{"formula": "hexagonal Ga3Sb3Zr10", "sg": "P-62m", "xc": "r2SCAN", "conventional cell volume (16 atoms) [Å³]": 342.2}
{"formula": "trigonal CHf2N4", "sg": "P-3m1", "xc": "PBEsol", "volume of the unit cell (7 atoms) [Å³]": 84.37}
{"formula": "monoclinic BaCs2SSe3Zn2", "sg": "Cm", "xc": "PBEsol", "unit cell volume (Z = 2) [Å³]": 568.0, "volume per atom [Å³]": 31.55}
{"formula": "NaLi3Te2", "sg": "Pn-3m", "xc": "PBEsol", "volume of the conventional unit cell (12 atoms) [Å³]": 301.7}
{"formula": "rhombohedral CsF3Pb", "sg": "R3c", "xc": "PBE", "cell volume (hexagonal axes, Z = 6) [Å³]": 699.0}
{"formula": "tetragonal Fe2V3", "sg": "P4/mmm", "xc": "SevenNet-0 (machine-learned potential)", "cell volume (10 atoms) [Å³]": 122.1, "volume per atom [Å³]": 12.21}
{"formula": "orthorhombic BiPd2", "sg": "Cmc21", "xc": "PBEsol", "unit cell volume [Å³]": 443.7, "number of atoms in the cell": 24, "volume per atom [Å³]": 18.49}
{"formula": "Ac2PuO6", "sg": "Pnnm", "xc": "r2SCAN", "unit cell volume (18 atoms) [Å³]": 360.5}
{"formula": "rhombohedral BrF6K", "sg": "R-3m", "xc": "HSE06", "unit-cell volume (hexagonal axes) [Å³]": 387.7, "number of atoms in the cell": 24}
{"formula": "B1 LaTe", "xc": "WC", "cell volume V (8 atoms) [Å³]": 261.5}
{"formula": "rhombohedral Pb5S3Te2", "sg": "R-3m", "xc": "PBEsol", "conventional cell volume (hexagonal axes) [Å³]": 856.3, "number of atoms in the cell": 30}
{"formula": "monoclinic GaInSb2", "sg": "Cm", "xc": "PBEsol", "unit cell volume [Å³]": 252.8, "number of formula units Z": 2}
{"formula": "monoclinic GaMnO3", "sg": "C2/m", "xc": "HSE06", "cell volume [Å³]": 221.6, "number of formula units Z": 4}
{"formula": "orthorhombic Cu8Hf3", "sg": "Pnma", "xc": "r2SCAN", "unit-cell volume [Å³]": 617.8, "number of formula units Z": 4}
{"formula": "orthorhombic MoW", "sg": "Cmmm", "xc": "PBEsol", "unit cell volume [Å³]": 62.19, "number of atoms in the cell": 4}
{"formula": "tetragonal MgO4", "sg": "I41/a", "xc": "r2SCAN", "unit cell volume [Å³]": 378.6, "number of atoms in the cell": 20}
{"formula": "ZrNb4", "sg": "R-3m", "xc": "r2SCAN+SOC", "cell volume V (hexagonal axes) [Å³]": 283.2, "number of atoms in the cell": 15}
{"formula": "MgSnZn3O5", "sg": "Imm2", "xc": "r2SCAN", "unit-cell volume [Å³]": 260.6, "number of formula units Z": 2}
{"formula": "cubic BeO", "sg": "Fm-3m", "xc": "AFQMC", "unit cell volume [Å³]": 47.63, "number of formula units Z": 4}
{"formula": "Ag2P2O7", "sg": "C2/m", "xc": "r2SCAN+rVV10", "cell volume (22 atoms) [Å³]": 273.4}
{"formula": "monoclinic Ge2PbSi5", "sg": "Cm", "xc": "PET-MAD-S 1.6 (machine-learned potential)", "volume of the conventional unit cell (Z = 2) [Å³]": 367.3}
{"formula": "orthorhombic BaI2", "sg": "Pnnm", "xc": "HSE06", "unit-cell volume [Å³]": 332.8, "number of atoms in the cell": 6}
{"formula": "orthorhombic AsSb2Sc4Te", "sg": "Cmmm", "xc": "r2SCAN", "unit cell volume (16 atoms) [Å³]": 387.0, "volume per atom [Å³]": 24.19}
{"formula": "orthorhombic Br2InK", "sg": "Pnma", "xc": "r2SCAN+rVV10", "unit cell volume (16 atoms) [Å³]": 525.1, "volume per atom [Å³]": 32.82}
{"formula": "rhombohedral NOTi2", "sg": "R-3m", "xc": "PBEsol", "conventional cell volume (hexagonal axes, 12 atoms) [Å³]": 114.0}
{"formula": "monoclinic CdClO2Sb", "sg": "P21/m", "xc": "HSE06", "volume of the unit cell [Å³]": 182.9, "number of formula units Z": 2, "volume per atom [Å³]": 18.29}
{"formula": "kagome-staircase Mn3O8V2", "xc": "PBE+U", "cell volume V [Å³]": 650.0, "number of formula units Z": 4}
{"formula": "tetragonal AlHf4", "sg": "I4/m", "xc": "SevenNet-0 (machine-learned potential)", "volume of the conventional unit cell [Å³]": 209.6, "number of formula units Z": 2}
{"formula": "trigonal CNaO3Rb", "sg": "P3m1", "xc": "PBEsol", "unit-cell volume [Å³]": 189.6, "number of formula units Z": 2}
{"formula": "TaHfSi", "sg": "Fmmm", "xc": "vdW-DF3-opt1", "volume of the conventional unit cell [Å³]": 405.5, "number of formula units Z": 8, "volume per atom [Å³]": 16.90}
{"formula": "rock-salt LaS", "sg": "Fm-3m", "xc": "r2SCAN+rVV10", "volume of the unit cell (Z = 4) [Å³]": 201.8}
{"formula": "orthorhombic K4O5Sb2", "sg": "Amm2", "xc": "PET-OMat-S (machine-learned potential)", "unit-cell volume [Å³]": 478.8, "number of formula units Z": 2}